DFT results

## Sn₂TeI₂ (R3̄m), wavelength: 630, thickness: 500, diameter: 5, bias: 0, gap: HSE06, bands: semilocal
a photodiode's simulation (drift-diffusion, with HSE06's gap and AMSET on r2SCAN's bands) results
bandwidth (BW) as a photodiode: 9.09 GHz
photodiode quantum efficiency (QE) at 630 nm: 100 %
product of 3 dB bandwidth and QE: 9.09 GHz
saturation photocurrent per unit area: 4433.7 A/cm²

## BaSbSe₂F (P1̄)
a photodiode's simulation (drift-diffusion, with HSE06's gap and carriers and r2SCAN+rVV10's spectrum) results
remark: for evenly absorbed light, since the calculation absorbs none
bandwidth (BW) as a photodiode: 1.08 GHz
saturation photocurrent per unit area: 324.5 A/cm²

## MgGe₂As₂Se₂ (R3̄m), wavelength: 850, thickness: 1500, diameter: 30, bias: 3, gap: HSE06, bands: hse06
a photodiode's simulation (drift-diffusion, with HSE06's gap and carriers and r2SCAN+rVV10's spectrum) results
bandwidth (BW) as a photodiode: 19.95 GHz
photodiode quantum efficiency (QE) at 850 nm: 88 %
product of 3 dB bandwidth and QE: 17.65 GHz
saturation photocurrent per unit area: 2695.6 A/cm²